First-principles data

Crystal	Space group	System	Functional	Result
ZnNiF5	C2/c, #15	-	r2SCAN+U	highest vibration at Γ, without the longitudinal shift 644 cm⁻¹; share of the strongest infrared line in the strength of all 32 %; strength of the strongest infrared line 581 km/mol per formula unit; strength per volume of all the infrared lines 22.07 km/mol per Å³; frequency of the strongest infrared line 630 cm⁻¹
Cs2PaF6	Cmcm, #63	window: 120 400	r2SCAN+rVV10	highest vibration at Γ, without the longitudinal shift 491 cm⁻¹
Zr5NbC5	C2/m	-	DFT-r2SCAN	highest vibration at Γ, without the longitudinal shift 604 cm⁻¹